Within r2SCAN, Fe3W2P [P6_3/mmc] is found to have a bulk modulus B_0 of 239 GPa.
spinel CdDy2S4 was studied in r2SCAN+rVV10, where its bulk modulus B_0 equals 72 GPa.
Within PBEsol, Ga2Rh3V [P4/mmm] is found to have a bulk modulus B_0 of 229 GPa.
Within r2SCAN, SnAl3IrY3Si [P-6] is found to have a bulk modulus B_0 of 97 GPa.
Within r2SCAN, Zn2Ir3Ba [P6/mmm] is found to have a bulk modulus B_0 of 150 GPa.
In4Pd2Er5 [Pbam] was studied in r2SCAN, where its bulk modulus B_0 equals 76 GPa.
Within r2SCAN, ZnAg4Ca5 [P4/mmm] is found to have a bulk modulus B_0 of 40 GPa.
Within HSEsol, rutile TiO2 [P4_2/mnm] is found to have a bulk modulus B_0 of 256 GPa. Measurements on it find a bulk modulus of 215 GPa (rutile).
Within r2SCAN+rVV10, β-SiBr4 is found to have a bulk modulus B_0 of 8 GPa.
TaNi4Al3 [P4/mmm] was studied in PET-OMat-S (machine-learned potential), where its bulk modulus B_0 equals 169 GPa.
GaBa4O [Cmcm] was studied in r2SCAN, where its bulk modulus B_0 equals 15 GPa.
Within r2SCAN, Al6NbTi5 [Immm] is found to have a bulk modulus B_0 of 120 GPa.
SnTiHf2Se8 [C2/m] was studied in rVV10, where its bulk modulus B_0 equals 36 GPa.
Within PET-OMat-S (machine-learned potential), Ni3IrTi2 [R-3m] is found to have a bulk modulus B_0 of 206 GPa.
Within r2SCAN, VTi3O6 [Pc] is found to have a bulk modulus B_0 of 222 GPa.
Cu3Ru2 [R-3m] was studied in r2SCAN, where its bulk modulus B_0 equals 207 GPa.